DFT results

BaSr2Ag3P3 (P6_3/mmc, #194) by DFT-r2SCAN -> net magnetic moment 0.00 μB per formula unit
LuInS3 (P6_3mc, #186) by r2SCAN+rVV10 -> net magnetic moment 0.00 μB per formula unit
K2NaGaAs2 (Ibam, #72) by DFT-PBE -> net magnetic moment 0.00 μB per formula unit
KMgUCl6 (P-31c, #163) by r2SCAN+U -> net magnetic moment 3.00 μB per formula unit
NO2 (R-3) by rev-vdW-DF2 -> net magnetic moment 0.00 μB per formula unit
Ba2ZrTiS6 (I4/m, #87) by r2SCAN+rVV10 -> net magnetic moment 0.00 μB per formula unit
strontium tantalum oxynitride (SrTaO2N) (Imma, #74) by DFT-r2SCAN -> net magnetic moment 0.00 μB per formula unit
rutile VO2 (P42/mnm) by DFT-PBE -> net magnetic moment 1.00 μB per formula unit
Ga2SnBi2 (R-3m) by DFT-r2SCAN -> net magnetic moment 0.00 μB per formula unit
BeZr6I12 (R-3, #148) by DFT-r2SCAN -> net magnetic moment 0.00 μB per formula unit
Ta6Nb4Os2Au3 (Cmmm, #65) by DFT-r2SCAN -> net magnetic moment 0.00 μB per formula unit
Sc3ZrCo3Pd4Sn4 (R3m, #160) by DFT-r2SCAN (remark: the magnetic order is undecided) -> net magnetic moment 1.43 μB per formula unit